{"compound": "Mg3Zn4STe6", "space_group": "R3m", "method": "MACE-MPA-0 (machine-learned potential)", "cell volume (hexagonal axes, Z = 3) [Å³]": 1271, "volume per atom [Å³]": 30.27}